Simulation summary

Na2Ni2TeO6 (space group #12) by PBE+U => atomic volume 12.1 Å3/atom
Ba3Sr2LaTe6 (space group #12) by r²SCAN+rVV10 => maximum ρλ over the transport axes 75.4 ×10⁻¹⁶ Ω m²
Cd4Hg2SSe5 (space group #146), neutral point defect V_Hg (site 2 of 2), 24-atom cell, μ_i = μ_i(pure element) by r²SCAN+D3(BJ)-ATM => formation energy 2.70 eV
ZrIr2Zn (space group P4/mmm), +1.5% biaxial strain in the (110) plane by vdW-DF3-opt1 => density of states within about 0.2 eV of the Fermi energy 0.237 states/eV per atom, average Fermi velocity 5.733 10⁵ m/s, ΔE vs. the undeformed cell 8.683 meV per atom, mean in-plane normal stress in the tension-positive convention 6.061 GPa
sodium telluride (110)/germanium(110) interface by r²SCAN+rVV10 with HSE06 band edges => hole barrier from Na2Te into Ge -1.94 eV, electron barrier from Ge into Na2Te 0.106 eV
FeCo(110)/magnesium(10-11) interface, lattice match 3 by r²SCAN+rVV10 => work of interfacial separation 2.54 J m-2, shortest nearest-neighbor distance across the interface 2.47 Å, contact potential difference V_CPD 1.12 eV
CsCo2S2 (space group I4/mmm), double counting: fixed, bands: r2scan, kelvin: 600, wavelength: 5000 by r²SCAN+DMFT at 600 K with no U on the anions and a fixed double counting => theoretical paramagnetic-state gap in the dynamical mean-field theory calculation of optical properties 0.0 eV, reflectivity at 5000 nm (DMFT) 82 %, α(5000 nm) from DMFT 21.3 per μm, DMFT optical conductivity integrated up to 0.5 eV, normalized to the band-structure value 81 %, solar-weighted absorptance of a smooth, flat surface from dynamical mean-field theory 64 %, visible light transmittance of a 10 nm metal film (DMFT) 80 %
Cs2MnSnO4 (space group I-4) by r²SCAN+U shifted to the HSE06 gap => theoretical E_onset − E_g 0.16 eV, direct-transition absorption onset at α = 10 × 10⁴ cm⁻¹ 4.01 eV, direct contribution to the absorption coefficient at 589 nm 0.00 per μm, limiting efficiency of a 0.5-micrometre-thick solar cell based on the direct absorption spectrum 7.4 %
La4MgSi3O13 (space group #173) by DFT (r2SCAN) => magnesium electric field gradient (V_zz) -1.05 ×10²¹ V/m², η_Q(Mg) 0.00, magnitude of e²qQ/h at the Mg site 5.04 MHz, Mg NQR frequency ν_NQR (highest line) 1.51 MHz, silicon electric field gradient (V_zz) -1.51 ×10²¹ V/m², η_Q(Si) 0.98
MgBeS2 (space group #115) by DFT (r2SCAN) => magnesium electric field gradient (V_zz) -1.19 ×10²¹ V/m², η_Q(Mg) 0.00, magnitude of e²qQ/h at the Mg site 5.74 MHz, Mg NQR frequency ν_NQR (highest line) 1.72 MHz, beryllium electric field gradient (V_zz) 0.136 ×10²¹ V/m², η_Q(Be) 0.00
Cd4TeSe3(11-20) slab (space group #160), top layer Cd4TeSe3, then Cd4TeSe3, from the bulk band edges by r²SCAN+rVV10 => conduction band minimum below the vacuum level 4.95 eV
Ba4NiRh2Zn (space group #187) by r²SCAN+rVV10 => 5d-projected local density of states at the Fermi level per eV per barium atom 0.36, 3d-projected local density of states at the Fermi level per eV per nickel atom 0.23, 4d-projected local density of states at the Fermi level per eV per rhodium atom 0.20, 3d-projected local density of states at the Fermi level per eV per zinc atom 0.003
TlGaF6 (space group #148), neutral point defect V_Tl, 32-atom cell, μ_i = μ_i(pure element) by DFT (PBEsol) => formation energy 10.92 eV
Fe2OF3 (space group #74) by r²SCAN+U => hole effective mass along a 3.3 m_0
Mg3SeO6 (space group #148) by DFT (r2SCAN) => avg. on-site spring constant k of Mg 172 N/m, avg. on-site spring constant k of Se 726 N/m, avg. on-site spring constant k of O 254 N/m
CuMgSbSe3 (space group #11) by DFT (r2SCAN) => magnitude of e²qQ/h at the Mg site 11.5 MHz, Mg NQR frequency ν_NQR (highest line) 3.43 MHz, antimony electric field gradient (V_zz) -15.5 ×10²¹ V/m², η_Q(Sb) 0.23, magnitude of e²qQ/h at the Sb site 203 MHz, Sb NQR frequency ν_NQR (highest line) 60.4 MHz
Ag7Al (space group #123) by DFT (r2SCAN) => maximum ρλ over the transport axes 10.5 ×10⁻¹⁶ Ω m²
Sn2TeSe (space group R3m) by r²SCAN+rVV10 => avg. Bader charge (Sn) 0.75 e, avg. Bader charge (Te) -0.64 e, avg. Bader charge (Se) -0.86 e
BaAl2Te4 (space group #66), conduction-band electrons by r²SCAN with spin–orbit coupling => Seebeck coefficient S at T = 900 K and doping concentration 1e+18 cm⁻³ -499 μV K⁻¹, Seebeck coefficient S at T = 900 K and doping concentration 1e+19 cm⁻³ -304 μV K⁻¹, Seebeck coefficient S at T = 900 K and doping concentration 1e+20 cm⁻³ -133 μV K⁻¹
HfFeNiSi2 (space group #119) by DFT (PBEsol) (remark: without LO-TO splitting) => highest optical phonon frequency at Γ 531 cm⁻¹
BaIrBi2 (space group #63) by r²SCAN+rVV10 => real permittivity ε′ at 633 nm 1.3, ε_2 at 633 nm 15
ZnInSn (space group P4/nmm) by PET-OMAD-S (machine-learned potential) => lowest ω_opt(Γ) (< 0 if imaginary) 24.60 cm⁻¹
SrRhF5 (space group C2/c) by DFT (r2SCAN) => mean Sr Bader volume 16.8 Å^3, mean Rh Bader volume 12.3 Å^3, mean F Bader volume 16.3 Å^3
HgIn4As4Se (space group #160), point defect Sn_In, 3a site, fractional coordinates 0, 0, 0.4, growth limit where the defect forms most readily by r²SCAN+rVV10 with HSE06 band edges (remark: Its formation energy is below zero at every Fermi level, so either the crystal takes up this defect in bulk, or a competing phase that would limit it isn't listed) => energy of formation for net charge +1 with the electron chemical potential at the VBM -0.49 eV, energy of formation for net charge 0 with the electron chemical potential at the VBM -0.19 eV